Calculated properties

1. FeCu9Zn2 (space group P4/mmm): PET-OMat-S (machine-learned potential) unit-cell volume 146.3 Å³, number of formula units Z 1